Calculated properties

compound & space group & functional & result \\
\hline
cubic GeTe$_8$V$_4$ & F$\bar{4}$3m, #216 & r2SCAN+rVV10 & states at Fermi level with spin-orbit coupling 1.01 per eV per atom \\
PrAuAl & Pnma & r²SCAN & states at Fermi level with spin-orbit coupling 0.75 per eV per atom \\
trigonal BiRh$_2$Te$_3$ & P$\bar{3}$m1, #164 & r2SCAN+rVV10 & states at Fermi level with spin-orbit coupling 0.25 per eV per atom \\
hexagonal As$_4$Hf$_3$Sr & P6$_3$/mmc, #194 & r²SCAN & states at Fermi level with spin-orbit coupling 0.29 per eV per atom \\
monoclinic BiSe$_4$Y$_5$ & C2/m, #12 & r2SCAN+rVV10 & states at Fermi level with spin-orbit coupling 0.48 per eV per atom \\
tetragonal CaGa$_2$Pt$_2$ & I4/mmm, #139 & r²SCAN & states at Fermi level with spin-orbit coupling 0.31 per eV per atom \\
orthorhombic Al$_2$La$_2$Sn & Cmcm, #63 & r²SCAN & states at Fermi level with spin-orbit coupling 0.43 per eV per atom \\
Ta2Nb5Co6 & R-3m & r²SCAN & states at Fermi level with spin-orbit coupling 0.93 per eV per atom; cohesive energy with spin-orbit coupling 5.84 eV/atom \\
cubic NOSc$_6$Sn$_2$ & Fm$\bar{3}$m, #225 & r²SCAN & states at Fermi level with spin-orbit coupling 0.73 per eV per atom \\
tetragonal Cu$_4$Si$_3$Th & P4/mmm, #123 & r²SCAN & states at Fermi level with spin-orbit coupling 0.25 per eV per atom \\
hexagonal Ga$_5$Ta$_6$ & P6$_3$/mmc, #194 & r²SCAN & states at Fermi level with spin-orbit coupling 0.48 per eV per atom \\
HfTiP & P-62m & r²SCAN & states at Fermi level with spin-orbit coupling 0.73 per eV per atom; cohesive energy with spin-orbit coupling 5.86 eV/atom \\
hexagonal AuIn$_3$Pd$_2$Sc$_3$ & P$\bar{6}$2m, #189 & r²SCAN & states at Fermi level with spin-orbit coupling 0.40 per eV per atom \\
orthorhombic Au$_2$Ca$_3$Ge$_3$ & Cmcm, #63 & r²SCAN & states at Fermi level with spin-orbit coupling 0.34 per eV per atom \\
tetragonal Au$_5$Ti$_3$ & P4/mmm, #123 & r²SCAN & states at Fermi level with spin-orbit coupling 0.57 per eV per atom \\
Na6CdSn2 & C2/m & r²SCAN & states at Fermi level with spin-orbit coupling 0.05 per eV per atom \\
cubic NdTl$_3$ & Pm$\bar{3}$m, #221 & r²SCAN & states at Fermi level with spin-orbit coupling 0.58 per eV per atom \\
rhombohedral C$_2$NTa$_4$ & R$\bar{3}$m, #166 & r²SCAN & states at Fermi level with spin-orbit coupling 0.28 per eV per atom; cohesive energy with spin-orbit coupling 7.97 eV/atom \\
CoIr6B3 & P21/m & r²SCAN & states at Fermi level with spin-orbit coupling 0.44 per eV per atom; cohesive energy with spin-orbit coupling 6.30 eV/atom \\
rhombohedral Na$_3$NiO$_8$Sn$_3$ & R$\bar{3}$m, #166 & r2SCAN+U & states at Fermi level with spin-orbit coupling 0.08 per eV per atom \\
rhombohedral Cu$_4$S$_5$Sn$_2$ & R$\bar{3}$m, #166 & r²SCAN & states at Fermi level with spin-orbit coupling 0.50 per eV per atom \\
monoclinic HfNbNiSi$_2$ & C2/m, #12 & r²SCAN & states at Fermi level with spin-orbit coupling 0.44 per eV per atom; cohesive energy with spin-orbit coupling 6.06 eV/atom \\
orthorhombic CaInIrZn & Cmc2$_1$, #36 & r²SCAN & states at Fermi level with spin-orbit coupling 0.54 per eV per atom \\
orthorhombic AlGa$_2$RhSc$_3$Sn$_2$ & Amm2, #38 & r²SCAN & states at Fermi level with spin-orbit coupling 0.29 per eV per atom \\